Calculations on the Fe$_{\mathrm{Ga}}$ defect in β-GaN (growth conditions most conducive to defect formation) with r2SCAN with HSE06 band edges yield a formation energy in the +3 charge state with the Fermi level at the valence band maximum of 1.14 eV, a formation energy in the +2 charge state with the Fermi level at the valence band maximum of 0.72 eV, a formation energy in the +1 charge state with the Fermi level at the valence band maximum of 0.78 eV, a formation energy in the 0 charge state with the Fermi level at the valence band maximum of 1.45 eV and a formation energy in the -1 charge state with the Fermi level at the valence band maximum of 4.50 eV.
Calculations on the v$_{\mathrm{Ga}}$ defect in Ga$_3$Al$_2$P$_3$S$_3$ [Pmm2] (1a site (0, 0, 0), most favorable growth conditions for the defect) with r2SCAN with HSE06 band edges yield a formation energy in the +1 charge state with the Fermi level at the valence band maximum of 2.15 eV, a formation energy in the 0 charge state with the Fermi level at the valence band maximum of 3.53 eV, a formation energy in the -2 charge state with the Fermi level at the valence band maximum of 5.64 eV and a formation energy in the -3 charge state with the Fermi level at the valence band maximum of 7.19 eV.
Calculations on the H$_{\mathrm{i}}$ defect in MgZnTeSe [R3m] (growth conditions most conducive to defect formation) with r2SCAN+rVV10 with HSE06 band edges yield a formation energy in the +1 charge state with the Fermi level at the valence band maximum of 1.15 eV and a formation energy in the -1 charge state with the Fermi level at the valence band maximum of 2.99 eV.
Calculations on the v$_{\mathrm{O}}$ defect in HfTiO$_4$ [P2/c] (Wyckoff position 4g (0.24, 0.08, 0.59), chemical potential limit giving the lowest defect formation energy) with r2SCAN with HSE06 band edges (remark: further charges may be stable) yield a formation energy in the +2 charge state with the Fermi level at the valence band maximum of -5.61 eV, a formation energy in the +1 charge state with the Fermi level at the valence band maximum of -1.88 eV and a formation energy in the 0 charge state with the Fermi level at the valence band maximum of 2.16 eV.
Calculations on the Li$_{\mathrm{Sr}}$ defect in SrSeO$_3$ [P2$_1$/c] (growth conditions most conducive to defect formation) with r2SCAN+rVV10 with HSE06 band edges (remark: further charges may be stable) yield a formation energy in the +1 charge state with the Fermi level at the valence band maximum of 2.31 eV, a formation energy in the 0 charge state with the Fermi level at the valence band maximum of 1.84 eV and a formation energy in the -1 charge state with the Fermi level at the valence band maximum of 3.16 eV.
With r2SCAN+rVV10 with HSE06 band edges, we obtain for the Hg$_{\mathrm{Se}}$ defect in BaHgSe$_2$ [Pmc2$_1$] (2a site (0, 0.23, 0.62), most favorable growth conditions for the defect) a formation energy in the +2 charge state with the Fermi level at the valence band maximum of -0.86 eV, a formation energy in the +1 charge state with the Fermi level at the valence band maximum of 0.35 eV, a formation energy in the 0 charge state with the Fermi level at the valence band maximum of 1.33 eV, a formation energy in the -1 charge state with the Fermi level at the valence band maximum of 2.87 eV and a formation energy in the -2 charge state with the Fermi level at the valence band maximum of 4.20 eV.
Calculations on the Zr$_{\mathrm{Pr}}$ defect in NaPrTe$_2$ [Fd$\bar{3}$m] (growth conditions most conducive to defect formation) with r2SCAN+rVV10 with HSE06 band edges (remark: further charges may be stable) yield a formation energy in the +1 charge state with the Fermi level at the valence band maximum of -0.94 eV, a formation energy in the 0 charge state with the Fermi level at the valence band maximum of 0.42 eV and a formation energy in the -1 charge state with the Fermi level at the valence band maximum of 2.27 eV.
Calculations on La on Ca's site in CaCN2 [R-3m] (in the growth that favours it most) with r2SCAN with HSE06 band edges (remark: further charges may be stable) yield a formation energy in the +1 charge state with the Fermi level at the valence band maximum of -2.36 eV, a formation energy in the 0 charge state with the Fermi level at the valence band maximum of 1.54 eV, a formation energy in the -1 charge state with the Fermi level at the valence band maximum of 5.36 eV, a formation energy in the -2 charge state with the Fermi level at the valence band maximum of 10.47 eV and a formation energy in the -3 charge state with the Fermi level at the valence band maximum of 15.13 eV.
With r2SCAN with HSE06 band edges, we obtain for the Cl$_{\mathrm{O}}$ defect in α-PbO2-type SnO$_2$ [Pbcn] (growth conditions most conducive to defect formation) (remark: further charges may be stable) a formation energy in the 0 charge state with the Fermi level at the valence band maximum of 2.53 eV.
Calculations on the As$_{\mathrm{Se}}$ defect in RuSe$_2$ [Pa$\bar{3}$] (growth conditions most conducive to defect formation) with r2SCAN with HSE06 band edges yield a formation energy in the 0 charge state with the Fermi level at the valence band maximum of 1.66 eV and a formation energy in the -1 charge state with the Fermi level at the valence band maximum of 1.69 eV.
With r2SCAN with HSE06 band edges, we obtain for the Cl$_{\mathrm{O}}$ defect in schafarzikite-type ZnSb$_2$O$_4$ (8h site at (0.14, 0.4, 0), under the most favorable growth conditions for the defect) a formation energy in the +1 charge state with the Fermi level at the valence band maximum of -1.17 eV and a formation energy in the -1 charge state with the Fermi level at the valence band maximum of 5.08 eV.
Calculations on the v$_{\mathrm{As}}$ defect in CaGa$_2$As$_2$ [R$\bar{3}$m] (growth conditions most conducive to defect formation) with r2SCAN with HSE06 band edges yield a formation energy in the -3 charge state with the Fermi level at the valence band maximum of 2.19 eV.
Calculations on P on Si's site in pseudowollastonite (CaSiO3) [C2/c] (site 8f at 0.21 0.46 0.12, in the growth that favours it most) with r2SCAN with HSE06 band edges yield a formation energy in the +1 charge state with the Fermi level at the valence band maximum of -3.16 eV and a formation energy in the -1 charge state with the Fermi level at the valence band maximum of 6.38 eV.
With r2SCAN with HSE06 band edges, we obtain for Mg on Ba's site in Ba2MgSi2O7 [C2/c] (in the growth that favours it most) a formation energy in the 0 charge state with the Fermi level at the valence band maximum of 1.89 eV, a formation energy in the -1 charge state with the Fermi level at the valence band maximum of 7.55 eV and a formation energy in the -2 charge state with the Fermi level at the valence band maximum of 13.96 eV.
Calculations on O on P's site in K3AlP2 [P-1] (site 2i at 0.28 0.78 0.86, in the growth that favours it most) with r2SCAN+rVV10 with HSE06 band edges (remark: further charges may be stable) yield a formation energy in the +1 charge state with the Fermi level at the valence band maximum of -0.06 eV and a formation energy in the -1 charge state with the Fermi level at the valence band maximum of 2.76 eV.
With r2SCAN+rVV10 with HSE06 band edges, we obtain for N on S's site in BaS3 [P-421m] (site 4e at 0.18 0.68 0.48, in the growth that favours it most) a formation energy in the +1 charge state with the Fermi level at the valence band maximum of 2.40 eV, a formation energy in the 0 charge state with the Fermi level at the valence band maximum of 2.90 eV and a formation energy in the -1 charge state with the Fermi level at the valence band maximum of 4.63 eV.